Simulation summary

| crystal | symmetry | system | method | remark | result |
|---|---|---|---|---|---|
| monoclinic SnGe₄O₉ | C2 | - | r2SCAN | - | calculated density 5.13 g/cm³; E_hull (compound itself excluded from the hull) 73 meV atom⁻¹; cohesive energy Ec 4.86 eV/atom |
| trigonal ZrGe₂O₆ | P3̄1m | - | rigid-ion Morse (force field) | - | volume 10 Å3/atom |
| hexagonal Pr₅Zr₃Ni₁₆As₁₂ | P6̄2m | - | r2SCAN | - | average Bader volume per Pr atom 18.9 Å3; average Bader volume per Zr atom 13.3 Å3; average Bader volume per Ni atom 13.1 Å3; average Bader volume per As atom 18.7 Å3 |
| rhombohedral CaHfO₃ | R3̄c | positive charge carriers (holes) | HSE06+SOC | - | S at carrier concentration 1e+18 cm⁻³ and T = 900 K 831 uV/K; S at carrier concentration 1e+19 cm⁻³ and T = 900 K 633 uV/K; S at carrier concentration 1e+20 cm⁻³ and T = 900 K 439 uV/K; S at carrier concentration 1e+21 cm⁻³ and T = 900 K 266 uV/K |
| 6H-ZnS | - | - | r2SCAN | - | electron Fröhlich parameter αe 0.531; Eb (electron polaron) 23 meV; electron polaron mass 0.22 m_e; Fröhlich α (holes) 1.11; stabilisation energy of the hole polaron 48 meV; m* (hole polaron) 1.2 m_e |
| tetragonal La₄CuMn₃P₃O₄Te | P4/nmm | transition: Néel | r2SCAN fit to orders, Monte Carlo | - | Néel point from a spin-model fit to magnetic orders 547 K |
| P42/mnm TaO2(110) on P42/mnm Ti2N(210) | - | - | r2SCAN+rVV10 | - | interfacial work of separation 2.73 J/m²; smallest cross-interface atomic separation 1.92 angstrom; work function difference (TaO₂ minus Ti₂N) -0.583 eV |
| Cd2SnO4 | C2/m | - | PBEsol | - | bulk modulus B0 81 GPa |
| InTiF4 | C2/c | - | r2SCAN+U shifted to the HSE06 gap | - | direct absorption edge (α = 1 μm⁻¹) 3.19 eV; theoretical absorption onset relative to the band gap 0.20 eV; direct absorption edge (α = 10 μm⁻¹) 4.70 eV; direct contribution to the absorption coefficient at 589 nm 0.00 per μm; ideal solar cell efficiency for a 0.5 μm thick absorber with direct absorption only 2.8 % |
| tetragonal Pd₄PtAu | P4/mmm | - | r2SCAN | - | interband contribution to ε2 at 0.5 eV 110; interband contribution to ε2 at 0.75 eV 61; interband contribution to ε2 at 1 eV 43; interband contribution to ε2 at 1.25 eV 32; interband contribution to ε2 at 1.5 eV 27; interband contribution to ε2 at 2 eV 18 |
| trigonal Cs₃AgTe₂O₈ | P3̄m1 | - | r2SCAN+SOC | - | r2SCAN band gap with spin-orbit coupling 2.06 eV |
| Sc2AlGe2 | P4/mbm | - | r2SCAN | - | CIELAB lightness L* 78; a* -1; CIELAB b* (+ yellow, − blue) -1; chroma in the CIE L*a*b* colour space 1 |
| orthorhombic Os₃O₆Br₅Cl | Fmm2 | +1% strain applied along the [100] axis | LDA | - | electronic DOS in a window of about ±0.4 eV centered on the Fermi energy 0.683 states/eV per atom |
| orthorhombic Co₂TaTe₂ | Pnma | - | r2SCAN+rVV10 | metallic, and in good metals electrons carry most of the heat | bulk/shear modulus ratio 1.85; longitudinal sound velocity 3.06 km s⁻¹; shear-wave speed cs 1.72 km s⁻¹; Debye sound velocity vD 1.91 km s⁻¹; Debye temperature θD 210 K; minimum lattice thermal conductivity 0.49 W/(m·K) |
| monoclinic Co₂P₅O₁₆ | P2/c | - | r2SCAN+U | - | Co magnetic moment 0.14 μ_B |
| trigonal CeMn(PO₄)₂ | P3̄m1 | - | r2SCAN+U | - | magnetization 0.38 T |